GeAs2STe3 (#44) / DFT (PBE) / longest S bond length in the first coordination shell 2.327 Å